Calculated properties

[HSE06 hybrid DFT] tetragonal PtCs2Br4 [P4/mmm]: calculated Eg (direct) = 3.06 eV, calculated Eg (with SOC) = 2.74 eV, calculated lowest direct bandgap including spin-orbit interaction = 2.74 eV
[r2SCAN meta-GGA] tetragonal Nb5As4 [I4/m]: Nb 4d electron count per atom (filled states) = 4.3, EF-referenced center of mass of the occupied Nb 4d partial DOS = -2.36 eV, As 4s electron count per atom (filled states) = 1.5, EF-referenced center of mass of the occupied As 4s partial DOS = -11.25 eV, As 4p electron count per atom (filled states) = 3.5, EF-referenced center of mass of the occupied As 4p partial DOS = -3.38 eV
[r2SCAN meta-GGA] tetragonal AgMgSc4 [P4/mmm]: Im ε_inter at ħω = 3 eV = 7.6, Im ε_inter at ħω = 5 eV = 4.3
[r2SCAN+rVV10] AgSbTe2 [R-3m], (10-11) surface, ending in half a plane of Sb over Te: surface energy σ = 0.49 J m-2